First-principles data

Formula  Symmetry  Functional  Result
orthorhombic Y3FeB7  Cmcm  r²SCAN  mean Bader charge (Y) 1.63 e; mean Bader charge (Fe) 0.36 e; mean Bader charge (B) -0.75 e
orthorhombic PaSc2Co2  Immm  r²SCAN  electrons per atom (filled shells, Pa 6d) 3.9; band centre from the Fermi level (filled shells, Pa 6d) -2.52 eV; electrons per atom (filled shells, Pa 5f) 1.8; band centre from the Fermi level (filled shells, Pa 5f) -1.70 eV; electrons per atom (filled shells, Sc 3d) 1.7; band centre from the Fermi level (filled shells, Sc 3d) -1.58 eV